Calculated properties

At the r²SCAN+rVV10 level, orthorhombic silver sulfate (001)/trigonal SrMg2As2(0001) shows a work of separation per unit area of 1.24 J m-2, a shortest interatomic distance across the interface of 1.93 Å and a potential step due to the interface dipole of 1.62 eV.

At the r²SCAN+rVV10 level, Ba2HgS5 (Pnma) shows an energy separation ΔE to the next valence band of 0.00 eV.

According to r²SCAN, SrTa4O10 (P1) has a lattice contribution to the thermal conductivity at 300 K, maximized over direction (Boltzmann equation, r2SCAN functional) of 5.99 W/mK.

According to r²SCAN+U, Na2LiUBr6 (P21/c) has a principal EFG component Vzz at the Na site of -0.43 ×10²¹ V/m², a ηQ(Na) of 0.95, an unsigned quadrupole coupling constant (QCC) of Na of 1.08 MHz, a max. NQR freq. (Na) of 0.616 MHz, a principal EFG component Vzz at the Li site of 0.054 ×10²¹ V/m² and a ηQ(Li) of 0.45.